DFT (PBEsol) predicts that KNa4CuO2Se [P4/mmm, no. 123] has a unit cell volume (9 atoms) of 185.3 Å³.

DFT (PBEsol) predicts that YCu [Pm-3m] has a cell volume (2 atoms) of 39.87 Å³ and a volume per atom of 19.94 Å³.

r2SCAN+rVV10 gives LiBeB5As [P2_1/c, no. 14] a unit-cell volume of 300.2 Å³ and a number of atoms in the cell of 32.

DFT (r2SCAN) gives Au6Ag5Cu [Immm, no. 71] a cell volume V of 406.3 Å³ and a number of atoms in the cell of 24.

HSE06+D3 gives TaSBr [P-3m1, no. 164] a volume of the conventional unit cell (Z = 2) of 116.9 Å³ and a volume per atom of 19.48 Å³.

r2SCAN+rVV10 predicts that Ta4VC5 [C2/m, no. 12] has a volume of the conventional unit cell (20 atoms) of 215.0 Å³.

DFT (r2SCAN) gives InGa5P6 [P-4m2, no. 115] a volume of the conventional unit cell (Z = 1) of 253.3 Å³ and a volume per atom of 21.11 Å³.

DFT (PBEsol) predicts that SrGaSi [Pmmm, no. 47] has a conventional cell volume (Z = 2) of 139.2 Å³.

OFR2 gives Hf3TaCN3 [Pm-3m, no. 221] a unit cell volume of 91.11 Å³, a number of formula units Z of 1 and a volume per atom of 11.39 Å³.

PET-OMAD-S+D3(BJ) (machine-learned potential) gives LuCoH6 [R-3m, no. 166] a volume of the unit cell (hexagonal axes, Z = 3) of 158.2 Å³.

r2SCAN+rVV10 predicts that Tl3PaNp2S6 [C2/m, no. 12] has a volume of the conventional unit cell of 645.8 Å³ and a number of atoms in the cell of 24.

DFT (PBEsol) predicts that Sc3HfN4 [Cmmm, no. 65] has a cell volume V of 178.7 Å³, a number of formula units Z of 2 and a volume per atom of 11.17 Å³.